When orthorhombic Sr₂ScGaO₅ is calculated with DFT-r2SCAN, the electron mass (along a) is 0.40 m_e, the electron mass (along c) is 0.52 m_e and the electron mass (along b) is 0.57 m_e. We ran r2SCAN+rVV10 on CsLiPbBr₄ (P2₁/m) and found that its field gradient Vzz (Cs) is -5.19 ×10²¹ V/m², its field gradient's asymmetry (Cs) is 0.54, its quadrupole coupling size (Cs) is 0.431 MHz, its highest NQR line (Cs) is 0.089 MHz, its field gradient Vzz (Li) is -0.027 ×10²¹ V/m² and its field gradient's asymmetry (Li) is 0.22. When CoNpI₆ (C2/m) is calculated with r2SCAN+U+rVV10, the density is 5.57 g/cm³ and the formation energy with spin-orbit coupling is -0.778 eV/atom. We ran DFT-HSE06 on CaMg₄V₃O₁₂ (Cc) and found that its calculated band gap is 2.69 eV. When Li4SrAs2 (R-3m) is calculated with DFT-r2SCAN, the mean electron mass is 0.43 electron masses. We ran r2SCAN+U and HSE06 on Ba₂LaWO₆ (C2/m) and found that its highest polar longitudinal frequency is 709 cm-1. We ran DFT-r2SCAN on Mn₂Pt₅Zn (Pbam) and found that its mean Bader charge (Mn) is 1.08 e, its mean Bader charge (Pt) is -0.55 e and its mean Bader charge (Zn) is 0.60 e. We ran DFT-r2SCAN on tetragonal tin monophosphide and found that its superconducting gap is 0.024 meV, its London penetration depth is 31 nm, its coherence length is 8700 nm, its Sommerfeld coefficient with phonon enhancement is 1.6 mJ/(K² mol of formula units), its states of both spins at Fermi level is 0.24 per eV per atom and its plasma energy is 7.4 eV. When a hydrogen interstitial in Hf₃TiO₈ (P1̄) is calculated with r2SCAN with HSE06 band edges, the zero phonon line (hole capture at charge 0) is 3.78 eV, the relaxation energy (hole capture at charge 0) is 0.93 eV, the emission peak if radiative (hole capture at charge 0) is 2.85 eV and the emission width at 300 K (hole capture at charge 0) is 0.65 eV. When a random alloy of MgₓY₁₋ₓS (x = 0.233) (Fm3̄m) is calculated with DFT-r2SCAN, the volume is 20.5 Å³ per atom. We ran MS-B86bl on Mn₂FeNi₉ (P3̄m1) (remark: doubtful: it includes the strain energy of another functional's geometry) and found that its energy of formation is -0.17 eV per atom. When the TiPt₈–GaN(0001) interface is calculated with r2SCAN with HSE06 band edges (remark: this method failed its lab check), the electron barrier is 1.91 eV and the hole barrier is 1.24 eV. We ran DFT-HSE06 on amorphous Al57Si25Sc18 oxide (remark: a learned potential made the glass) and found that its calculated gap with tail states is 5.788 eV. When Ca₂MgMnSe₄ (P2/m) is calculated with DFT-r2SCAN, the energy above hull is 43 meV/atom, the cohesive energy is 4.12 eV/atom and the density is 4.27 g/cm³. When Ti₁₀Bi₃O₅ (C2/m) is calculated with DFT-r2SCAN, the energy of formation is -1.57 eV per atom. When La₂P₃N₇ (P4̄2₁m) is calculated with DFT-r2SCAN, the energy of formation is -1.24 eV per atom. When LiAgIn₂Te₄ (I4̄) (temperature: 300) is calculated with DFT-r2SCAN, the lattice thermal conductivity along c at 300 K by the Boltzmann equation in r2SCAN is 2.54 W/(m K). We ran DFT-r2SCAN on Ru₂SbTe₃ (Pm) and found that its field gradient Vzz (Sb) is 26.0 ×10²¹ V/m², its field gradient's asymmetry (Sb) is 0.97, its quadrupole coupling size (Sb) is 341 MHz and its highest NQR line (Sb) is 90.8 MHz. We ran DFT-r2SCAN on scheelite-type potassium periodate and found that its net moment is 0.00 μB per atom. We ran DFT-r2SCAN on LiYSSe (R3m) and found that its volume is 21.8 Å³ per atom. When La₃Y₃Bi₃Te₂Se (Cm) (pressurized to 3 GPa) is calculated with DFT-HSE06, the volume is 30.2 Å³ per atom. When holes in SrAgP (P63/mmc) is calculated with HSE06 + SOC, the Seebeck coefficient at 300 K (doping 1e+18 per cm³) is 378 μV/K, the Seebeck coefficient at 300 K (doping 1e+19 per cm³) is 192 μV/K and the Seebeck coefficient at 300 K (doping 1e+20 per cm³) is 59 μV/K. When BaCO₃ (barium carbonate) (C2/m) is calculated with DFT-HSE06, the calculated band gap is 5.97 eV. We ran DFT-r2SCAN on Ir2Ni2GeSi (P4mm) and found that its lowest optical phonon at the zone centre (negative if imaginary) is 72.97 cm⁻¹.